## MnSn2 (I4/mcm), +2.4% biaxial strain in the (110) plane, other dimensions held
PBEsol+DMFT results
largest local d moment surviving at long times in the paramagnet: 3.256 μB
largest instantaneous d-shell magnetic moment: 3.464 μB

## amorphous Si-Al-Zr-O (cation ratio Si:Al:Zr = 54:28:18)
r²SCAN with HSE06's shift results
remark: a learned potential made the glass
computed Tauc optical gap: 5.742 eV
real part of the refractive index at 633 nm: 1.627

## PdCoNb$_{4}$Ti$_{6}$ (#139), +0.5% biaxial strain in the (110) plane
r2SCAN results
mean density of states in a window of roughly ±0.4 eV centred on E$_{F}$: 1.253 states/eV per atom
strain energy: 0.215 meV/atom
avg. in-plane stress (+ = tension): 0.543 GPa

## TaRu6In5 (Cmmm)
r2SCAN results
maximum ρλ over the transport axes: 15.1 ×10⁻¹⁶ Ω m²

## Ba$_{2}$MnB$_{2}$O$_{6}$ (#12)
HSE06 results
computed minimum direct band gap: 5.23 eV

## UNiCl$_{6}$ (#12)
r²SCAN+U+rVV10 results
in-plane effective mass of holes: 12 mₑ
hole density-of-states effective mass: 14 mₑ
300 K effective density of valence-band states N$_{V}$: 1.3e+21 cm⁻³
VB1–VB2 splitting in the spin channel of the VBM: 0.00 eV
splitting between the highest spin-up and highest spin-down valence states: 1.58 eV

## TiV2Pt (P42/mmc)
r2SCAN results
mean Ti Bader volume: 10.4 Å³
mean V Bader volume: 11.6 Å³
mean Pt Bader volume: 24.0 Å³

## 1T-hafnium disulphide
HSE06+SOC results
intrinsic electrical conductivity divided by the relaxation time at 900 K: 0.00023 ×10¹⁸ per Ω m s

## Gd4Fe3CoSi4 (I-42m)
PBEsol results
average volume per atom: 17.3 Å³/atom

## PbO2 (I41/amd)
PBEsol results
wavenumber of the lowest-lying optical phonon at the Brillouin zone centre (negative if imaginary): 86.54 cm-1

## Sn$_{4}$As$_{7}$N (#146)
PBEsol results
remark: without LO-TO splitting
highest phonon wavenumber at q = 0 (without LO–TO splitting): 464 cm-1

## PtCs$_{2}$O$_{2}$ (#139)
r²SCAN+SOC results
remark: may be wrong, to judge by measurements
magnetocrystalline anisotropy constant: -46.6 MJ/m³
E$_{MAE}$: -39 meV per magnetic atom

## Ti$_{6}$LiC$_{5}$O$_{2}$ (#160), (0001) surface plane
r2SCAN results
surface energy per unit area: 0.82 J/m²

## Pd$_{0.25}$Pt$_{0.75}$S (#84), randomly substituted solid solution
r2SCAN results
mixing enthalpy: -2.3 meV/atom
regular-solution coefficient of the mixing energy: -0.024 eV per shared site
volumetric mass density: 9.86 g/cm3
excess volume relative to Vegard's law: 0.1 %

## P63/mmc C(0001) on P-3c1 Mg4Ta2O9(0001)
r²SCAN+rVV10 results
remark: this method failed a lab check: work of separation
ideal work of separation: 0.43 J/m²

## Ta$_{2}$SnO$_{6}$ (#12), electrons in the conduction band
HSE06+SOC results
Seebeck coefficient at 900 K and a carrier concentration of 1e+18 cm⁻³: -747 μV K⁻¹
Seebeck coefficient at 900 K and a carrier concentration of 1e+19 cm⁻³: -549 μV K⁻¹
Seebeck coefficient at 900 K and a carrier concentration of 1e+20 cm⁻³: -352 μV K⁻¹
Seebeck coefficient at 900 K and a carrier concentration of 1e+21 cm⁻³: -169 μV K⁻¹